Computed values

| Compound | Symmetry | Functional | Net magnetic moment [μB per atom] |
|---|---|---|---|
| CrMnPd₁₄ | P4/mmm | r2SCAN | 0.24 |